First-principles data

compound, symmetry, system, method, remark, formation energy with Fermi level in mid gap [eV]
monoclinic Bi₃SbS₆, "P2₁/m, No. 11", "S vacancy (V_S), site 2e at 0.75 0.25 0.2, in the growth that favours it most", r2SCAN+rVV10 with HSE06 band edges, further charges may be stable, 0.15